Calculated properties

According to PBEsol+DMFT, tetragonal MnFe4Co4Ni (P4mm) (uniaxial strain ∥ [110]: -3%) has an electronic specific heat coefficient Cel/T of 140.5 mJ/(mol K²).
According to PBEsol+DMFT, L21 TiCu2Al has an electronic specific heat coefficient Cel/T of 4.440 mJ/(mol K²).
At the PBEsol+DMFT level, orthorhombic ZnTi2O4 (Cmcm) shows an electronic specific heat coefficient Cel/T of 8.953 mJ/(mol K²).
According to PBEsol+DMFT, V4CrMn (P4/mmm) (+2.4% biaxial strain in the (100) plane) has an electronic specific heat coefficient Cel/T of 15.108 mJ/(mol K²).
According to PBEsol+DMFT, orthorhombic Co4Ni3Pt3 (Cmmm) has an electronic specific heat coefficient Cel/T of 180.0 mJ/(mol K²).
At the PBEsol+DMFT level, trigonal VHf2S3Se3 (P3m1) shows an electronic specific heat coefficient Cel/T of 28.098 mJ/(mol K²).
According to PBEsol+DMFT, tetragonal TaNb2Si2 (P4/mbm) has an electronic specific heat coefficient Cel/T of 8.430 mJ/(mol K²).
At the PBEsol+DMFT level, Ca2CdCuO4 (Cmmm) shows an electronic specific heat coefficient Cel/T of 1.792 mJ/(mol K²).
At the PBEsol+DMFT level, NbPtAl (P-62m) shows an electronic specific heat coefficient Cel/T of 7.869 mJ/(mol K²).
According to PBEsol+DMFT, a (001)-cut slab of Co2Pt (approximately 11 Å thick, with Rh on the outermost Co sites) has an electronic specific heat coefficient Cel/T of 40.92 mJ/(mol K²).
At the PBEsol+DMFT level, tetragonal Ca2LaNi (P4mm) shows an electronic specific heat coefficient Cel/T of 8.964 mJ/(mol K²).
According to PBEsol+DMFT, CaFe2Si2N (I4/mmm) has an electronic specific heat coefficient Cel/T of 26.826 mJ/(mol K²).
According to PBEsol+DMFT, a (101) slab of tetragonal Co2CuAl3 (P4/mmm) (5.4 Å thick layer) has an electronic specific heat coefficient Cel/T of 18.504 mJ/(mol K²).
According to PBEsol+DMFT, hexagonal HfNbCS (P63mc) has an electronic specific heat coefficient Cel/T of 3.616 mJ/(mol K²).
According to PBEsol+DMFT, cubic Mg2NiAg (Fm-3m) (constrained to the Mg2PtAg lattice) has an electronic specific heat coefficient Cel/T of 4.936 mJ/(mol K²).
At the PBEsol+DMFT level, a (010) slab of orthorhombic HfTa5Mn6 (Cmmm) (12.9 Å thick layer) shows an electronic specific heat coefficient Cel/T of 53.42 mJ/(mol K²).